Task: estimate the r2SCAN+U result for Mn3 O13 P3 Sr1 [#11].
Answer: B/G ratio 1.99, compressional wave velocity 6.13 km s⁻¹, transverse speed of sound 3.37 km s⁻¹, average acoustic velocity 3.75 km s⁻¹, Debye temperature 488 K and amorphous limit of the lattice thermal conductivity 1.4 W/mK

Q: What does r2SCAN give for Er1 N2 Nb1 [#166]?
A: The shear elastic modulus is 156 GPa and the Young's modulus E is 389 GPa.

Task: estimate the r2SCAN result for Ge4 Lu1 N7 Sr1 [#186].
Answer: electron effective mass 0.27 m0

Task: estimate the r2SCAN result for scandium monogermanide (ScGe) [#71].
Answer: worst-axis ρ0λ 38.9 ×10⁻¹⁶ Ω m²

Task: estimate the r2SCAN + SOC result for Cu1 F6 Mg1 Rh1 [#102].
Answer: valence-band spin splitting Δv 9 meV and conduction band spin-splitting energy 0.00 meV

Task: estimate the SevenNet-0 (machine-learned potential) result for Ir1 Mo8 Nb4 Rh3 [#8] (+3% biaxial strain in the (001) plane).
Answer: strain energy 33.46 meV/atom and average in-plane stress (tensile positive) 10.76 GPa

Task: estimate the r2SCAN+rVV10 result for the (100) surface plane of niobium(IV) bromide (NbBr4) [#12] (top layer Br, then Br and 2 Br, from the bulk band edges).
Answer: surface ionisation energy 6.3 eV

Q: What does r2SCAN+rVV10 give for Ag2 Br6 Na1 Pu1 [#148]?
A: The E_above_hull is 28 meV/atom, the cohesive energy (E_coh) is 3.29 eV/atom, the ρ is 5.48 g/cc and the formation enthalpy with spin-orbit coupling is -1.265 eV/atom.

Q: What does r2SCAN + SOC give for Ba1 Cr1 F4 [#140]?
A: The m_orb(Cr) for M ∥ a is -0.022 Bohr magnetons.

Task: estimate the r2SCAN result for the (0001) surface plane of 1T-Li2NiO2 (14.8 Å film).
Answer: conduction band minimum below the vacuum level 0.8 eV

Q: What does r2SCAN shifted to the HSE06 gap give for Ba2 O5 U1 [#15]?
A: The direct optical absorption onset E_onset at 1 μm⁻¹ is 4.39 eV, the calculated absorption threshold measured from the band-gap energy is 0.30 eV, the direct optical absorption onset E_onset at 10 μm⁻¹ is 5.01 eV, the optical absorption coefficient for vertical transitions at a wavelength of 589 nm is 0.00 per μm and the ideal solar cell efficiency for a 0.5 μm thick absorber with direct absorption only is 0.0 %.

Task: estimate the r2SCAN result for Cu1 O8 V3 [#2].
Answer: shear elastic modulus 38.5 GPa, Young's modulus E 94.6 GPa, Poisson's ratio (μ) 0.23, ρ 3.79 g/cc, inverse volume compressibility 35.3 GPa and universal anisotropy index A^U 3.9

Task: estimate the r2SCAN result for ordered Mg0.5Zn0.5S [#156].
Answer: shear elastic modulus 25.8 GPa, Young's modulus E 68.6 GPa, Poisson's ratio (μ) 0.33, ρ 3.02 g/cc, inverse volume compressibility 67.5 GPa and universal anisotropy index A^U 0.20

Task: estimate the r2SCAN result for As1 S3 Y4 [#221].
Answer: 4d-projected local density of states at the Fermi level per eV per yttrium atom 0.65, 4s-projected local density of states at the Fermi level per eV per arsenic atom 0.004, 4p-projected local density of states at the Fermi level per eV per arsenic atom 0.10 and 3p-projected local density of states at the Fermi level per eV per sulfur atom 0.068

Q: What does mBEEF give for Ca2 S3 Y1 [#164]?
A: The mean atomic volume is 23 Å³/atom.

Q: What does r2SCAN+rVV10 give for Se8 Ta2 V1 W1 [#156] (remark: doubtful)?
A: The total magnetic moment per atom is 0.1 Bohr magnetons per atom.

Task: estimate the r2SCAN+rVV10 result for SiO2-TiO2-BaO-TeO2 glass (26 mol% SiO2, 12 mol% TiO2 and 6 mol% BaO, balance TeO2) (remark: a learned potential made the glass).
Answer: mass density 4.578 g/cc, elastic modulus 50.206 GPa, average number of nearest neighbors per cation 4.433, mean bond length 1.972 Å and ΔEf -1.941 eV/atom

Q: What does r2SCAN+rVV10 give for R-3 Y6WO12(01-12) on I41/amd ScVO4(110)?
A: The interfacial work of separation is 1.60 J m⁻², the shortest film–substrate distance is 2.00 Å and the interface dipole (ID) is -2.07 eV.

Q: What does MPB, on r2SCAN with the gap of HSE06 give for Cu1 S3 Sc1 Sr1 [#63]?
A: The minimum center-to-center spacing of two waveguides at a wavelength of 1310 nm is 1305 nm.

Task: estimate the r2SCAN result for perovskite SrHfS3 [Pnma].
Answer: bulk modulus B0 59 GPa

Q: What does r2SCAN+rVV10 give for Cu1 O3 Sn2 [#6]?
A: The mean atomic volume is 13 Å³/atom.

Q: What does r2SCAN+U+rVV10 give for Cl5 Cr1 Tl2 [#123]?
A: The electron effective mass is 0.92 m0.

Task: estimate the r2SCAN result for N5 Ta1 Y4 [#79].
Answer: D(EF) with spin-orbit interaction 0.22 per eV per atom and cohesive energy per atom with spin-orbit coupling (SOC) 6.55 eV/atom

Task: estimate the r2SCAN result for ordered Rb1.5Li0.5TcO4 [#164].
Answer: E_above_hull 51 meV/atom, cohesive energy (E_coh) 4.62 eV/atom and ρ 4.05 g/cc

Task: estimate the r2SCAN result for O8 Pd1 Sn2 Sr2 [#12].
Answer: max. phonon frequency 658 cm⁻¹, highest zone-centre LO frequency 658 cm⁻¹, average phonon wavenumber 346 cm⁻¹, Debye temperature from the mean phonon frequency 664 K, width of the widest forbidden frequency range between phonon bands 0 cm⁻¹ and vibrational energy at 0 K 64.4 meV/atom

Task: estimate the r2SCAN result for WRe3 [P-6m2].
Answer: bulk modulus B0 358 GPa

Q: What does r2SCAN+rVV10 give for Ca6AsP2Cl3 [C2/m]?
A: The E_above_hull is 23 meV/atom, the cohesive energy (E_coh) is 4.24 eV/atom and the ρ is 2.63 g/cc.

Q: What does r2SCAN give for Ca2In2O5 [Ima2]?
A: The number of electrons in occupied 5s states per In atom is 0.6, the DOS-weighted average of E − E_VBM over occupied In 5s states is -5.32 eV, the number of electrons in occupied 5p states per In atom is 0.8, the DOS-weighted average of E − E_VBM over occupied In 5p states is -3.33 eV, the number of electrons in occupied 2p states per O atom is 5.1 and the DOS-weighted average of E − E_VBM over occupied O 2p states is -2.32 eV.

Q: What does r2SCAN give for Cu2 Sc1 Si2 [#139]?
A: The unscreened plasma energy of the conduction electrons is 4.53 eV, the minimum Drude plasma frequency over polarization directions is 4.21 eV, the energy of the lowest-lying plasmon is 17.57 eV, the solar absorptance of an opaque sample is 45 %, the visible light transmission (VLT) through a 10 nm film is 24 % and the hyperbolic spectral bandwidth Δ(ħω) is 0.00 eV.

Task: estimate the r2SCAN result for MoPd6Pt2 [C2/m].
Answer: elastic stiffness C44 107 GPa, elastic stiffness C55 101 GPa, elastic stiffness C66 111 GPa, elastic stiffness C15 -4.1 GPa, elastic stiffness C25 2.5 GPa and elastic stiffness C35 -1.6 GPa

Task: estimate the BEEF-vdW result for Au2NiSn [P4/nmm].
Answer: lowest optical phonon frequency at Γ (imaginary shown as negative) 25.53 cm⁻¹

Task: estimate the r2SCAN result for the (331) surface of Ba2RuH6 [Fm-3m] (ending in 2 H over BaH).
Answer: energy of occupied surface states above the valence band maximum 0.39 eV and direction-averaged surface stress (tensile positive) 0.7 N/m